DFT results

DFT (PBEsol) predicts that B2AsN (P-4m2) has a volume of the conventional unit cell (Z = 1) of 37.75 Å³. r2SCAN meta-GGA predicts that hexagonal Hf3Ni2CuGa3 (P-62m) has a conventional cell volume of 138.5 Å³ and a number of atoms in the cell of 9.